First-principles data

Calculations on the (010) face of GaAlPSb (Cm, no. 8) (8.2 Å thick layer) with GGA-PBEsol yield a surface energy of 0.57 J/m2.